Computed values

Calculations on OsCo2Cr in Cmcm with DFT (r2SCAN) yield a zz component of the Cr electric-field-gradient tensor in its principal axis system of -0.94 ×10²¹ V/m², a η of the EFG at Cr of 0.80, a Cr quadrupolar coupling constant C_Q (absolute value) of 3.43 MHz, a highest-frequency Cr NQR line of 1.89 MHz, a zz component of the Co electric-field-gradient tensor in its principal axis system of 1.13 ×10²¹ V/m² and a η of the EFG at Co of 0.56. Experimentally, EuSe (Fm-3m) has a = 6.195 Å. Calculations on rock salt EuSe with DFT (PBEsol) yield an a-axis lattice constant of 5.963 Å. Calculations on Rh5ZrP in P4/mmm with DFT (r2SCAN) yield a B_0 of 234 GPa. Calculations on Sc2TlI6 in C2/m with r2SCAN+rVV10 shifted to the HSE06 gap yield a long-wavelength refractive index of 2.37, a high-frequency dielectric constant of 5.63, an index of refraction n for 589 nm light of 1.99, a long-wavelength birefringence of 0.376, a birefringence at 589 nm of 0.745 and a direct optical absorption onset E_onset at 1 μm⁻¹ of 1.33 eV. Calculations on C12H20Cl2N2O2Pd in P21 with hybrid DFT (HSE06) yield a calculated smallest valence-to-conduction band separation at the same k-point of 3.66 eV and a calculated band gap with SOC of 3.62 eV. Calculations on interstitial S in Mg2Al2S5 in P-3m1 (in the growth that favours it most) with r2SCAN+rVV10 with HSE06 band edges (remark: further charges may be stable) yield an E_f(q = 0, E_F = E_VBM) of 1.91 eV, an E_f(q = -1, E_F = E_VBM) of 4.25 eV and an E_f(q = -2, E_F = E_VBM) of 5.30 eV. Calculations on O replacing Sb (O_Sb) in ordered Ga0.5Al0.5Sb in R3m (crystallographic site 3a located at 0, 0, 0.12) with r2SCAN+rVV10 with HSE06 band edges (remark: further charges may be stable) yield a 0–0 transition energy for hole capture starting from charge state 0 of 0.56 eV, a Franck-Condon shift d_FC for capture of a hole by a center of charge 0 of 0.35 eV, a ⟨ħω⟩ (h⁺ capture, initial q = 0) of 14 meV, a lower bound on the Huang–Rhys factor S for hole capture in charge state 0 of 24.1 and a classical energy barrier for hole capture by multiphonon emission at charge 0 of 0.03 eV. With r2SCAN+D3(BJ), we obtain for ordered Sn0.5Ge0.5Se2 in C2/m ((100)-plane biaxial strain: +1.5%) a wavenumber of the lowest-lying optical phonon at the Brillouin zone centre (negative if imaginary) of 69.14 cm^-1. Calculations on P31c Si3N4(10-10) on Pnma SrRuO3(100) with r2SCAN+rVV10 (remark: this method missed its lab check) yield a film's static dielectric constant along the surface normal of 7.83. With r2SCAN+rVV10, we obtain for AgCs4Sb2Cl12 in R-3m an average Bader charge of Cs of 0.88 e, an average Bader charge of Ag of 0.72 e, an average Bader charge of Sb of 1.75 e and an average Bader charge of Cl of -0.65 e. Calculations on In3NiCa3Ge2 in P-62m with DFT (r2SCAN) yield a R at λ = 450 nm of 50 %, a R at λ = 550 nm of 59 %, a R at λ = 633 nm of 59 % and a R at λ = 650 nm of 58 %. Calculations on ordered Mg0.25Zn0.75S in R3m with r2SCAN+D3(BJ) yield a mean atomic volume of 20.0 Å^3/atom. With DFT (r2SCAN), we obtain for In2Zn2O5 in R3m a static dielectric constant κ of 14.0. With r2SCAN+rVV10, we obtain for Nd(0001) (P63/mmc) grown on BeSiN2(100) (Pna21) a shortest film–substrate distance of 2.38 Å and an interfacial dipole shift of -0.673 eV. With r2SCAN+rVV10, we obtain for SiSCl in P-1 a calculated smallest valence-to-conduction band separation at the same k-point of 3.47 eV. Calculations on GaNiFe6N2 in Fm-3m with DFT (r2SCAN) yield a zz component of the Fe electric-field-gradient tensor in its principal axis system of -4.90 ×10²¹ V/m², a η of the EFG at Fe of 0.47, a zz component of the Ni electric-field-gradient tensor in its principal axis system of 0.00 ×10²¹ V/m², a zz component of the Ga electric-field-gradient tensor in its principal axis system of 0.00 ×10²¹ V/m² and a zz component of the N electric-field-gradient tensor in its principal axis system of 0.00 ×10²¹ V/m². With DFT (r2SCAN), we obtain for Zr2Ni2Cu in Immm a R at λ = 450 nm of 55 %, a R at λ = 550 nm of 56 %, a R at λ = 633 nm of 57 % and a R at λ = 650 nm of 58 %. Calculations on ordered Mg0.5Zn0.5MoN2 in P-3m1 with r2SCAN shifted to the HSE06 gap yield an ordinary index n_o at 589 nm (E ⊥ c) of 3.97 and an index of refraction along c at a wavelength of 589 nm of 3.07. With DFT (r2SCAN), we obtain for langasite-type Ga5La3GeO14 an elastic modulus c11 of 204 GPa, an elastic modulus c12 of 118 GPa, an elastic modulus c13 of 104 GPa, an elastic modulus c33 of 270 GPa, an elastic modulus c44 of 53.8 GPa and an elastic modulus c14 of -13.5 GPa. Calculations on CuAc2P2O in C2/m with hybrid DFT (HSE06) yield a calculated smallest valence-to-conduction band separation at the same k-point of 0.61 eV, a calculated band gap with SOC of 0.48 eV and a calculated lowest direct energy gap with spin–orbit effects of 0.61 eV. With r2SCAN+rVV10, we obtain for Y3SbSe6 in Cmc21 a Sb–Se nearest-neighbor distance of 2.64 Å and an Y–Se nearest-neighbor distance of 2.84 Å. With r2SCAN+rVV10 with HSE06 band edges, we obtain for F replacing Te (F_Te) in HfAgCsTe3 in P21/m (Wyckoff site 2e at 0.75, 0.25, 0.43, growth conditions giving the lowest defect formation energy) (remark: further charges may be stable) a formation energy (E_F = E_g/2) of 1.50 eV. With DFT (r2SCAN), we obtain for BaFeZnP2 in P4/nmm a largest local moment of 2.58 Bohr magnetons, a volume magnetization μ_0M of 0.00 T, a magnitude of the spin polarization at the Fermi level of 0.00 % and a lowest energy among non-FM spin configurations, referenced to FM of -299 meV per magnetic atom. With PET-OMat-S (machine-learned potential), we obtain for ordered Ti2BiSb2.5As0.5 in Amm2 ((010)-plane biaxial strain: -1.2%) a wavenumber of the lowest-lying optical phonon at the Brillouin zone centre (negative if imaginary) of 66.69 cm^-1.